RuPdZnGa in No. 47, ruthenium-99 Mössbauer spectra
functional: DFT (r2SCAN)
isomer shift against Ru metal (Ru): -0.66 mm/s
quadrupole coupling (Ru): 0.21 mm/s
field gradient Vzz (Ru): 2.75 ×10²¹ V/m²
field gradient's asymmetry (Ru): 0.98

La2RuZn in No. 11, ruthenium-99 Mössbauer spectra
functional: DFT (r2SCAN)
isomer shift against Ru metal (Ru): 0.08 mm/s
quadrupole coupling (Ru): -0.52 mm/s
field gradient Vzz (Ru): -6.72 ×10²¹ V/m²
field gradient's asymmetry (Ru): 0.34

Ru2SiB2 in No. 139, ruthenium-99 Mössbauer spectra
functional: DFT (r2SCAN)
isomer shift against Ru metal (Ru): -0.20 mm/s
quadrupole coupling (Ru): -0.23 mm/s
field gradient Vzz (Ru): -2.97 ×10²¹ V/m²
field gradient's asymmetry (Ru): 0.00

Ca2La2Ru in P4/mmm, 99Ru Mössbauer spectrum
functional: DFT (r2SCAN)
isomer shift against Ru metal (Ru): 0.02 mm/s
quadrupole coupling (Ru): -0.84 mm/s
field gradient Vzz (Ru): -10.8 ×10²¹ V/m²
field gradient's asymmetry (Ru): 0.00

Ca2Ru2Rh3B4 in No. 69, ruthenium-99 Mössbauer spectra
functional: DFT (r2SCAN)
isomer shift against Ru metal (Ru): -0.03 mm/s
quadrupole coupling (Ru): 1.02 mm/s
field gradient Vzz (Ru): 13.2 ×10²¹ V/m²
field gradient's asymmetry (Ru): 0.44

Sc4RuCu2Zn in No. 166, ruthenium-99 Mössbauer spectra
functional: DFT (r2SCAN)
isomer shift against Ru metal (Ru): 0.15 mm/s
quadrupole coupling (Ru): 0.12 mm/s
field gradient Vzz (Ru): 1.59 ×10²¹ V/m²
field gradient's asymmetry (Ru): 0.00

Sr6FeRu2O12 in No. 12, ruthenium-99 Mössbauer spectra
functional: DFT (r2SCAN)
isomer shift against Ru metal (Ru): -0.10 mm/s
quadrupole coupling (Ru): 0.27 mm/s
field gradient Vzz (Ru): 3.45 ×10²¹ V/m²
field gradient's asymmetry (Ru): 0.09

YScRuRh in No. 99, ruthenium-99 Mössbauer spectra
functional: DFT (r2SCAN)
isomer shift against Ru metal (Ru): -0.15 mm/s
quadrupole coupling (Ru): 0.19 mm/s
field gradient Vzz (Ru): 2.41 ×10²¹ V/m²
field gradient's asymmetry (Ru): 0.00

BaRuAl3 in No. 221, ruthenium-99 Mössbauer spectra
functional: DFT (r2SCAN)
isomer shift against Ru metal (Ru): -0.17 mm/s
quadrupole coupling (Ru): 0.00 mm/s

Mn6RuRh in P4/mmm, 99Ru Mössbauer spectrum
functional: DFT (r2SCAN)
isomer shift against Ru metal (Ru): -0.17 mm/s
quadrupole coupling (Ru): 0.28 mm/s
field gradient Vzz (Ru): 3.62 ×10²¹ V/m²
field gradient's asymmetry (Ru): 0.00

PuRuSi in No. 62, ruthenium-99 Mössbauer spectra
functional: DFT (r2SCAN)
isomer shift against Ru metal (Ru): -0.20 mm/s
quadrupole coupling (Ru): 0.29 mm/s
field gradient Vzz (Ru): 3.74 ×10²¹ V/m²
field gradient's asymmetry (Ru): 0.43

WRuIr2 in No. 63, ruthenium-99 Mössbauer spectra
functional: DFT (r2SCAN)
isomer shift against Ru metal (Ru): -0.11 mm/s
quadrupole coupling (Ru): -0.33 mm/s
field gradient Vzz (Ru): -4.26 ×10²¹ V/m²
field gradient's asymmetry (Ru): 0.21

Ba3InRu2O9 in P-3m1, 99Ru Mössbauer spectrum
functional: DFT (r2SCAN)
isomer shift against Ru metal (Ru): -0.20 mm/s
quadrupole coupling (Ru): -0.03 mm/s

ZrRuZn4 in No. 216, ruthenium-99 Mössbauer spectra
functional: DFT (r2SCAN)
isomer shift against Ru metal (Ru): -0.63 mm/s
quadrupole coupling (Ru): 0.00 mm/s

RbKRuO4 in No. 11, ruthenium-99 Mössbauer spectra
functional: DFT (r2SCAN)
isomer shift against Ru metal (Ru): 0.46 mm/s
quadrupole coupling (Ru): -0.11 mm/s
field gradient Vzz (Ru): -1.40 ×10²¹ V/m²
field gradient's asymmetry (Ru): 0.57

Pu2RuAg in P4/mmm, 99Ru Mössbauer spectrum
functional: DFT (r2SCAN)
isomer shift against Ru metal (Ru): 0.07 mm/s
quadrupole coupling (Ru): 0.35 mm/s
field gradient Vzz (Ru): 4.53 ×10²¹ V/m²
field gradient's asymmetry (Ru): 0.00

K2Ru(NO)(NO2)2Cl3 in No. 11, ruthenium-99 Mössbauer spectra
functional: DFT (r2SCAN)
isomer shift against Ru metal (Ru): -0.24 mm/s
quadrupole coupling (Ru): 0.24 mm/s
field gradient Vzz (Ru): 3.06 ×10²¹ V/m²
field gradient's asymmetry (Ru): 0.17

RuRhPt6 in No. 12, ruthenium-99 Mössbauer spectra
functional: DFT (r2SCAN)
isomer shift against Ru metal (Ru): -0.40 mm/s
quadrupole coupling (Ru): -0.06 mm/s
field gradient Vzz (Ru): -0.72 ×10²¹ V/m²
field gradient's asymmetry (Ru): 0.64